Computed values

G0W0 with the Bethe-Salpeter equation (from r2SCAN) predicts that tetragonal Ca4CdO5 (I4/m, #87) has a lowest zero-momentum exciton energy EX (G0W0/BSE) of 4.77 eV and a calculated Eb of the optical-gap exciton of 0.33 eV.